{"formula": "CaWO4·2H2O", "sg": "C2/c, monoclinic", "xc": "r²SCAN+rVV10 shifted to the HSE06 gap", "index of refraction at 589 nm for light polarized 19° from the c-axis": 1.71, "b-axis refractive index at 589 nm": 1.72, "index of refraction at 589 nm along a principal axis tilted 51° from a": 1.73}
{"formula": "LaPd2Zn4", "sg": "P42/mnm, tetragonal", "xc": "r2SCAN meta-GGA", "Zn 3d electron count per atom (filled states)": 10, "normalized first moment of the occupied Zn 3d projected density of states about E_F [eV]": -7.49}
{"formula": "orthorhombic ZnCl2", "xc": "r²SCAN and r²SCAN+rVV10", "largest linear electro-optic coefficient [pm/V]": 2.39, "largest product of the cubed refractive index and the Pockels coefficient [pm/V]": 12.5, "maximum n³r/ε with ε along the applied field [pm/V]": 2.30}
{"formula": "amorphous Zr0.55Ta0.21Al0.17Lu0.07O1.985", "xc": "r²SCAN+rVV10", "remark": "a learned potential made the glass", "harmonic phonon specific heat at 500 K [kJ/(kg K)]": 0.481, "harmonic phonon specific heat at 600 K [kJ/(kg K)]": 0.498}